Simulation summary

Within r2SCAN and r2SCAN+rVV10, ThRhSb [F-43m] (remark: signs depend on the cell's orientation) is found to have an ions' part of the Pockels coefficient (r41) of -2.18 pm/V.

Within r²SCAN, Li₂AgIn [F4̄3m, No. 216] is found to have a wavelength (dip in reflectance) of 410 nm and a reflectance (dip in reflectance) of 7 %.

Within r2SCAN+U, Ba2YCu3O6F [Pmmm] is found to have a largest spin moment within a sphere of 0.59 μB.

Within r²SCAN, La₃Pd₄Cu₄ [Immm, No. 71] is found to have a width of hyperbolic range of 0.00 eV and a mean interband ε2 from 800 to 2500 nm of 36.

A sheet of Sb4S2SeTe3 [Cm] (3 layers) was studied in rVV10, where its cleavage energy equals 0.5 J/m2.

Within r²SCAN, Cu₂TiS₃ [C2/m, No. 12] is found to have a mean on site force constant (Cu) of 92 N/m, a mean on site force constant (Ti) of 165 N/m and a mean on site force constant (S) of 146 N/m.

the interface between crystalline NbW and amorphous Al₂O₃, with 4.5 O/nm² at the interface was studied in r2SCAN with HSE06 band edges (remark: a learned potential made the glass; doubtful), where its hole barrier equals 3.979 eV.

Within r2SCAN+rVV10 shifted to the HSE06 gap, Cs2(O2)Cl [C2/m] is found to have a refractive index at 589 nm (along b) of 1.62, a refractive index at 589 nm (at 23° from a) of 1.63 and a refractive index at 589 nm (at 51° from c) of 1.71.

Within r²SCAN, Ca₃Pt₂Zn₉ [Immm, No. 71] is found to have a unscreened plasma energy of free electrons of 4.63 eV, a least unscreened plasma energy over polarisations of 4.01 eV, a lowest plasmon of 12.15 eV, a plasmonic quality −ε1/ε2 at 633 nm of 0.99, a sunlight absorbed by an opaque piece of 28 % and a daylight through a 10 nm film of 32 %.

When ZnGeAs2 (I-42d) at ambient pressure is measured, the band gap is 1.15 eV. chalcopyrite ZnGeAs₂ [I4̄2d, No. 122] (P = 2 GPa) was studied in GW (G0W0@HSE06), where its computed band gap equals 1.5 eV.

The (112̄6) surface of LiNbO3-type ZnSnO₃ was studied in r²SCAN (remark: may be polar), where its surface energy equals 1.6 J/m2.

Within r2SCAN+U shifted to the HSE06 gap, Li2FeSnO4 [C2/c] is found to have a refractive index at long wavelengths of 1.93, an electronic permittivity of 3.71, a refractive index at 589 nm of 1.98, a birefringence at long wavelengths of 0.033, a birefringence at 589 nm of 0.044 and an onset of direct absorption at 1 per μm of 3.25 eV.

Within HSE06+D3(BJ), C₆Cl₂N₂S₄ [P2₁/c, No. 14] is found to have a mean electron mass of 1.43 m_e.

Au(111) on top of Ta₃N₅(011) was studied in r2SCAN+rVV10 (remark: this method failed its lab check), where its work of separation equals 1.06 J/m², its work of adhesion (at most twice the metal's surface energy) equals 1.06 J/m² and its contact angle equals 98 degrees.

Zr₅TiGa₃ [P6₃/mcm, No. 193] was studied in r²SCAN, where its net moment equals 0.0 μB/atom.

Zn substituting for In (6-fold site) in In2HfSe3 [P21/m] (1 in 8) was studied in HSE06 (remark: doubtful: it includes the strain energy of another functional's geometry), where its substitution energy equals 1.1 eV.

Within r2SCAN + spin-orbit coupling, p-type transport in Cd₃BeO₄ [Pmn2₁, No. 31] (remark: The undoped crystal's own electrons and holes change the coefficient by 10 μV/K or more up to 10¹⁹ per cm³ at 900 K, and the second set's often at heavier doping and lower temperature too. Those values, of which some even have their sign reversed, hang on the gap, and on giving electrons and holes the same relaxation time. r2SCAN usually makes a gap too narrow. HSE06 gives these bands a gap of 1.84 eV) is found to have a Seebeck coefficient at 300 K (doping 1e+18 per cm³) of 567 μV/K, a Seebeck coefficient at 300 K (doping 1e+19 per cm³) of 372 μV/K, a Seebeck coefficient at 300 K (doping 1e+20 per cm³) of 202 μV/K and a Seebeck coefficient at 300 K (doping 1e+21 per cm³) of 115 μV/K.

Within r2SCAN+rVV10 with HSE06 band edges, B₆P(101̄1) contacted by Nb₃Si(110) (remark: this method failed a lab check: a barrier's change between two metals on one substrate) is found to have an electron barrier of 1.11 eV and a hole barrier of 2.10 eV.

Within r²SCAN, CuGeO₃ [P1̄, No. 2] is found to have a mean electron mass of 5.10 m_e.

In₂Ga₂Te₅Se [Cm, No. 8] was studied in PET-OMat-S+D3(BJ) (machine-learned potential), where its bulk modulus equals 28 GPa.

Within r2SCAN+rVV10 and r2SCAN, K₂ZnTe₂ [Ibam, No. 72] is found to have an electron Frohlich coupling of 2.48, an electron polaron binding of 51 meV, a hole Frohlich coupling of 2.73 and a hole polaron binding of 57 meV.

Within r2SCAN+U, Pu₃Br₃F₅ [P6̄2m, No. 189] is found to have a plasma frequency of 0.69 eV, a rms Fermi velocity of 0.68 ×10⁵ m/s, a resistivity times mean free path of 75.6 ×10⁻¹⁶ Ω m², a lowest plasma frequency of 0.16 eV, a highest plasma frequency of 1.18 eV and a resistivity times mean free path along best axis of 26.7 ×10⁻¹⁶ Ω m².

YCr₈Ti₇F₄₈ [P1̄, No. 2] was studied in r2SCAN+U, where its volume equals 13 Å³/atom.

Within HSE06 + spin-orbit coupling, p-type transport in half-Heusler LiZnAs is found to have a Seebeck coefficient at 300 K (doping 1e+18 per cm³) of 429 μV/K, a Seebeck coefficient at 300 K (doping 1e+19 per cm³) of 239 μV/K, a Seebeck coefficient at 300 K (doping 1e+20 per cm³) of 98 μV/K and a Seebeck coefficient at 300 K (doping 1e+21 per cm³) of 36 μV/K.